Simulation summary

- orthorhombic Y$_{2}$In$_{3}$ (space group Fdd2, orthorhombic): r2SCAN elastic constant (C44) 38.6 GPa, elastic constant (C55) 39.4 GPa, elastic constant (C66) 23.4 GPa
- orthorhombic Ag$_{2}$SnGeS$_{4}$ (space group Pmn2$_{1}$, orthorhombic): r2SCAN elastic constant (C11) 119 GPa, elastic constant (C12) 30.8 GPa, elastic constant (C13) 31.8 GPa, elastic constant (C22) 58.7 GPa, elastic constant (C23) 21.9 GPa, elastic constant (C33) 70.5 GPa
- monoclinic C$_{10}$H$_{10}$Cu$_{3}$N$_{4}$O$_{12}$ (space group P2$_{1}$/c, monoclinic): r2SCAN+rVV10 elastic constant (C46) 10.3 GPa
- tetragonal BaMgPt$_{2}$Al (space group I$\bar{4}$m2, tetragonal): r2SCAN elastic constant (C11) 114 GPa, elastic constant (C12) 52.2 GPa, elastic constant (C13) 65.6 GPa, elastic constant (C33) 108 GPa, elastic constant (C44) 32.8 GPa, elastic constant (C66) 24.9 GPa
- WNiRh2 (space group Pmmn): r2SCAN elastic constant (C44) 101 GPa, elastic constant (C55) 95.6 GPa, elastic constant (C66) 95.8 GPa
- orthorhombic La$_{5}$Ge$_{2}$Sb$_{2}$ (space group Cmce, orthorhombic): r2SCAN+rVV10 elastic constant (C44) 24.4 GPa, elastic constant (C55) 31.3 GPa, elastic constant (C66) 5.0 GPa
- orthorhombic NiRhAl$_{2}$ (space group Pmma, orthorhombic): r2SCAN elastic constant (C44) 124 GPa, elastic constant (C55) 11.7 GPa, elastic constant (C66) 128 GPa
- triclinic BaIn$_{4}$ (space group P$\bar{1}$, triclinic): r2SCAN elastic constant (C25) -0.9 GPa, elastic constant (C26) 4.7 GPa, elastic constant (C34) -9.1 GPa, elastic constant (C36) 1.0 GPa, elastic constant (C45) -0.6 GPa
- tetragonal MnNi$_{4}$ (space group I4/m, tetragonal): r2SCAN elastic constant (C11) 288 GPa, elastic constant (C12) 120 GPa, elastic constant (C13) 155 GPa, elastic constant (C33) 255 GPa, elastic constant (C44) 134 GPa, elastic constant (C66) 95.5 GPa
- Pt8In (space group I4/mmm): r2SCAN elastic constant (C11) 350 GPa, elastic constant (C12) 179 GPa, elastic constant (C13) 217 GPa, elastic constant (C33) 312 GPa, elastic constant (C44) 82.7 GPa, elastic constant (C66) 47.1 GPa
- doubly ordered perovskite NaHoNiWO$_{6}$: r2SCAN+U elastic constant (C46) -0.5 GPa
- rhombohedral Ni$_{5}$Sb(PO$_{4}$)$_{6}$ (space group R3, rhombohedral): r2SCAN+U elastic constant (C15) 0.2 GPa